Q: What does r²SCAN+U give for Y2MgVO6 [P21/c]?
A: The vibrational entropy (50 K) is 7 J/(mol K), the vibrational entropy (100 K) is 35 J/(mol K), the vibrational entropy (200 K) is 109 J/(mol K), the vibrational entropy (298 K) is 177 J/(mol K), the vibrational entropy (600 K) is 327 J/(mol K) and the vibrational entropy (1000 K) is 449 J/(mol K).

Task: estimate the r2SCAN meta-GGA result for Pu2O2Cl [P-3m1, #164].
Answer: energy above hull 0.0 meV/atom, cohesive energy 5.74 eV/atom, states at Fermi level 0.55 per eV per atom, unenhanced Sommerfeld coefficient 6.50 mJ/(mol K²), density 9.67 g/cm³ and formation energy with spin-orbit coupling -2.966 eV/atom

Task: estimate the r²SCAN+rVV10 result for Ba4RhI4 [C2/m, #12].
Answer: energy above hull 15 meV/atom, cohesive energy 3.76 eV/atom, states at Fermi level 0.32 per eV per atom, unenhanced Sommerfeld coefficient 6.84 mJ/(mol K²), density 4.89 g/cm³ and formation energy with spin-orbit coupling -1.466 eV/atom

Q: What does r2SCAN meta-GGA give for Zn3GaB6PO12 [R3m, #160]?
A: The isochoric heat capacity (50 K) is 32 J/(mol K), the isochoric heat capacity (100 K) is 106 J/(mol K), the isochoric heat capacity (200 K) is 228 J/(mol K), the isochoric heat capacity (298 K) is 327 J/(mol K), the isochoric heat capacity (600 K) is 476 J/(mol K) and the isochoric heat capacity (1000 K) is 534 J/(mol K).

Q: What does r2SCAN meta-GGA give for Mg3RhCu2 [P4/mmm, #123]?
A: The energy above hull is 58 meV/atom, the cohesive energy is 3.28 eV/atom, the states at Fermi level is 0.31 per eV per atom, the unenhanced Sommerfeld coefficient is 4.44 mJ/(mol K²) and the density is 5.56 g/cm³.

Task: estimate the r2SCAN meta-GGA result for TaCoIr [C2/m, #12].
Answer: energy above hull 0.0 meV/atom, cohesive energy 7.05 eV/atom, states at Fermi level 0.45 per eV per atom, unenhanced Sommerfeld coefficient 3.21 mJ/(mol K²), density 16.39 g/cm³ and formation energy with spin-orbit coupling -0.459 eV/atom

Q: What does r2SCAN meta-GGA give for CaBe2N2 [I4/mcm, #140]?
A: The entropy at 298.15 K is 66.00 J/(mol K).

Task: estimate the r2SCAN meta-GGA result for amorphous Ni61Pt22B17 (remark: a learned potential made the glass).
Answer: vibrational entropy at 300 K 3.60 k_B per atom and zero-point energy 41.4 meV/atom